When SiHClF₆ (P1, triclinic) is calculated with r2SCAN+D4, the energy of formation is -2.32 eV per atom.

When BeAlReO6 (P1) is calculated with r2SCAN+rVV10, the energy of formation is -2.36 eV per atom.

We ran PET-OMAD-S (machine-learned potential) on ZrTiTa2W2 (Pmna) (2 + 2 superlattice) and found that its energy of formation is 0.17 eV per atom.

When Mg2Zn2Ta2O9 (P-3c1) is calculated with r2SCAN+rVV10, the energy of formation is -2.74 eV per atom.

We ran HSE06 hybrid DFT on VO₂(M) and found that its energy of formation is -2.58 eV per atom. Experiment gives VO2 (P21/c) a formation enthalpy of -344 kcal/mol for V2O4 (298 K).

We ran r2SCAN+rVV10 on CaAgBr₃ (R-3c, rhombohedral) and found that its energy of formation is -1.51 eV per atom.

When NbCo₂Al (P4/mmm, tetragonal) is calculated with DFT (PBE), the energy of formation is -0.30 eV per atom.

When La₂NiAuSn₂ (P3m1, trigonal) is calculated with r2SCAN meta-GGA, the energy of formation is -0.76 eV per atom.

When PaPtIn (P-62m, hexagonal) is calculated with r2SCAN meta-GGA, the energy of formation is -0.80 eV per atom.

We ran PET-OMAD-S (machine-learned potential) on ordered K₁.₇₅Li₀.₂₅S (P-43m, cubic) and found that its energy of formation is -1.05 eV per atom.

We ran DFT (PBEsol) on ThCr2Si2-type YIr₂Si₂ and found that its energy of formation is -1.13 eV per atom.

When Li₃TaSe₄ (I-42m, tetragonal) is calculated with HSEsol, the energy of formation is -1.10 eV per atom.